{"formula": "CaMnNH", "sg": "P21/m", "xc": "HSE06", "HSE06 Raman shift of the most intense line [1/cm]": 436, "HSE06 Raman efficiency of the most intense line above 50 cm⁻¹ [10⁻⁹ per cm and steradian]": 4301.5, "HSE06-calculated total Raman efficiency S_tot for shifts above 50 cm⁻¹ without LO lines [10⁻⁹ per cm and steradian]": 5523.3, "fraction of the total integrated Raman intensity in the strongest peak (HSE06) [%]": 78, "maximum phonon frequency ω_max at Γ (HSE06, no NAC) [1/cm]": 1187}
{"formula": "La3SbO3", "sg": "#12", "xc": "HSE06 + spin-orbit coupling", "intrinsic carrier density at 600 K [per cm³]": 8.3e+14, "intrinsic carrier density at 900 K [per cm³]": 1.1e+17}
{"formula": "Hf0.1667Si0.1667O0.6667 glass", "case": "substitutional silver impurity at the hafnium site, mean of the individual site values", "xc": "HSE06", "remark": "this method missed its lab check; a learned potential made the glass", "vertical charge transition level above the VBM, charge -2 to -3 [eV]": 4.23, "vertical transition level (-2 → -3), depth below the conduction band minimum [eV]": 1.71, "vertical charge transition level above the VBM, charge -3 to -2 [eV]": 1.27, "vertical transition level (-3 → -2), depth below the conduction band minimum [eV]": 4.65}
{"formula": "Ta2O5-Nb2O5-ZrO2 glass (36.1 mol% ZrO2 and 19.7 mol% Nb2O5, balance Ta2O5)", "xc": "r2SCAN", "remark": "a learned potential made the glass", "static relative permittivity εr": 21.670}
{"formula": "BaLaMg2Rh", "sg": "#123", "xc": "r2SCAN", "Drude plasma energy ħΩ_p [eV]": 3.82, "root-mean-square Fermi velocity [×10⁵ m/s]": 5.28, "ρ0λ product [×10⁻¹⁶ Ω m²]": 18.1, "plasma frequency along the direction where it is lowest [eV]": 3.65, "ωp,max [eV]": 4.13, "ρλ product along the best axis [×10⁻¹⁶ Ω m²]": 15.4}
{"formula": "CdIn5Ga4", "sg": "P4/mmm", "xc": "r2SCAN", "volume-normalized absorption cross section of a small nanosphere in water (400–700 nm) [μm²/μm³]": 3.0, "volume-normalized absorption cross section of a small nanosphere in water (700–1350 nm) [μm²/μm³]": 0.90}
{"formula": "Ti2N", "sg": "#166", "case": "P = 8 GPa", "xc": "r2SCAN", "remark": "without LO-TO splitting", "top zone-centre optical mode [1/cm]": 647}
{"formula": "K4BeAs2", "sg": "#166", "xc": "r2SCAN+rVV10", "vibrational free energy F_vib at T = 50 K [meV atom⁻¹]": 28, "vibrational free energy F_vib at T = 100 K [meV atom⁻¹]": 21, "vibrational free energy F_vib at T = 200 K [meV atom⁻¹]": -5, "vibrational free energy F_vib at T = 298 K [meV atom⁻¹]": -42, "vibrational free energy F_vib at T = 600 K [meV atom⁻¹]": -198, "vibrational free energy F_vib at T = 1000 K [meV atom⁻¹]": -463}
{"formula": "film of cubic HoTl(110) on tetragonal niobium arsenide (103)", "xc": "r2SCAN+rVV10", "work of separation per unit area [J/m^2]": 2.15, "minimum interfacial distance [Å]": 2.72, "Φ(film) − Φ(substrate) [eV]": -1.13}
{"formula": "Y5TaRu6", "sg": "Immm", "xc": "r2SCAN", "unscreened Drude ħω_p [eV]": 5.41, "minimum principal-axis bare plasma energy ħω_p,min [eV]": 5.15, "lowest bulk plasmon energy [eV]": 11.92, "total solar absorptance of an opaque surface [%]": 44, "visible light transmission (VLT) through a 10 nm film [%]": 31, "bandwidth of hyperbolic dispersion [eV]": 0.00}
{"formula": "SrPd4In", "sg": "#216", "xc": "r2SCAN", "Drude plasma energy ħΩ_p [eV]": 3.89, "root-mean-square Fermi velocity [×10⁵ m/s]": 4.94, "ρ0λ product [×10⁻¹⁶ Ω m²]": 16.6}
{"formula": "Au2CdGeS4", "sg": "#38", "xc": "r2SCAN", "density [g/cm³]": 6.370, "mean nearest-neighbour distance [Å]": 2.313, "lattice parameter a [Å]": 4.010, "b-axis length [Å]": 8.346, "cell parameter along the c axis [Å]": 11.02, "average nearest-neighbor distance at the 4-coordinate S site [Å]": 2.480}